Computed values

| Formula | Space group | Theory | Direct absorption onset at α = 1 μm⁻¹ [eV] | Calculated absorption onset energy minus bandgap [eV] | Direct absorption onset at α = 10 μm⁻¹ [eV] | α at 589 nm (direct transitions only) [per μm] | η_max of an ideal 0.5 μm thick solar cell (direct transitions only) [%] |
|---|---|---|---|---|---|---|---|
| orthorhombic SiAsSe | Pnna, No. 52 | r2SCAN+rVV10 shifted to the HSE06 gap | 2.92 | 0.17 | 3.18 | 0.00 | 5.0 |
| triclinic BaSrGdSbO6 | P-1, No. 2 | r2SCAN shifted to the HSE06 gap | 5.88 | 0.25 | 6.18 | 0.00 | 0.0 |
| KPF6 | R-3 | r2SCAN shifted to the HSE06 gap | 10.87 | 0.80 | 11.43 | 0.00 | 0.0 |
| monoclinic CaRhF5 | C2/c, No. 15 | r2SCAN shifted to the HSE06 gap | 3.87 | 0.75 | 3.96 | 0.00 | 0.3 |
| tetragonal Cs4K2CuSi2O8 | P4_2/mnm, No. 136 | r2SCAN shifted to the HSE06 gap | 4.46 | 0.80 | 5.10 | 0.00 | 0.0 |
| GaSnO2Cl | P21/m | r2SCAN+rVV10 shifted to the HSE06 gap | 4.15 | 0.16 | 4.63 | 0.00 | 0.0 |
| monoclinic CoHfF6 | C2/m, No. 12 | r2SCAN+U+rVV10 shifted to the HSE06 gap | 7.01 | 1.80 | 7.36 | 0.00 | 0.0 |
| triclinic C14H13N3 | P-1, No. 2 | r2SCAN+rVV10 shifted to the HSE06 gap | 3.26 | 0.00 | 3.30 | 0.00 | 2.5 |
| Cs2AgFe3F12 | P-1 | r2SCAN+U shifted to the HSE06 gap | 3.22 | 0.20 | 3.36 | 0.00 | 2.3 |
| tetragonal SrGa2S4 (strontium thiogallate) | I422, No. 97 | r2SCAN shifted to the HSE06 gap | 4.57 | 0.70 | 4.82 | 0.00 | 0.0 |
| monoclinic RbTa(PO4)2 | C2/m, No. 12 | r2SCAN shifted to the HSE06 gap | 5.26 | 0.18 | 5.46 | 0.00 | 0.0 |
| monoclinic RbBeSnCl5 | C2/c, No. 15 | r2SCAN+rVV10 shifted to the HSE06 gap | 3.83 | 0.27 | 4.43 | 0.00 | 0.2 |
| monoclinic CaCu3(P2O7)2 | P2_1/c, No. 14 | r2SCAN shifted to the HSE06 gap | 3.95 | 0.04 | 4.25 | 0.00 | 0.0 |
| monoclinic KAu2F7 | C2/c, No. 15 | r2SCAN shifted to the HSE06 gap | 4.23 | 0.14 | 4.79 | 0.00 | 0.0 |